Task: estimate the PET-OMAD-S (machine-learned potential) result for Cd3MgTe4 [P-4m2].
Answer: unit cell volume 272.2 Å³, number of formula units Z 1 and volume per atom 34.02 Å³

Task: estimate the DFT-LDA result for ordered PbZr0.5Ti0.5O3 [Pmm2].
Answer: unit cell volume 131.7 Å³ and number of atoms in the cell 10

Task: estimate the r2SCANh result for inverse spinel MgIn2S4 [Imma].
Answer: volume of the conventional unit cell 618.5 Å³ and number of formula units Z 4

Q: What does r2SCAN+SOC give for AlInSe2 [Cm]?
A: The unit cell volume is 186.9 Å³ and the number of formula units Z is 2.

Q: What does SevenNet-0 (machine-learned potential) give for ScFeNiGe2 [I-4m2]?
A: The volume of the conventional unit cell is 151.0 Å³ and the number of formula units Z is 2.

Task: estimate the GGA-PBEsol result for RbK3Na2Li2Te4 [Fmm2].
Answer: volume of the conventional unit cell 1559 Å³ and number of formula units Z 4

Q: What does r2SCAN meta-GGA give for Sn4Ge4SeSTe6 [P-1]?
A: The conventional cell volume is 449.7 Å³ and the number of formula units Z is 1.

Q: What does r2SCAN meta-GGA give for NbPd2Zn [P4/mmm]?
A: The conventional cell volume is 60.12 Å³, the number of atoms in the cell is 4 and the volume per atom is 15.03 Å³.

Task: estimate the GGA-PBE result for fcc Ni.
Answer: unit cell volume 43.48 Å³ and number of atoms in the cell 4

Task: estimate the r2SCAN meta-GGA result for La2Hf2O5Se2 [I4/mmm].
Answer: unit-cell volume 408.7 Å³ and number of atoms in the cell 22

Q: What does WC give for K2LaBiTe4 [P2/m]?
A: The unit-cell volume is 295.6 Å³, the number of atoms in the cell is 8 and the volume per atom is 36.95 Å³.

Task: estimate the MACE-MPA-0 (machine-learned potential) result for SmNiSi [I41md].
Answer: unit cell volume (12 atoms) 229.7 Å³ and volume per atom 19.14 Å³